Calculated properties

ZrTa$_8$Nb$_2$, slab cut parallel to the (001) plane, thickness: approx. 7 Å, indexing: ordered cell by r2SCAN meta-GGA -> E$_{vac}$ − E$_F$ 3.87 eV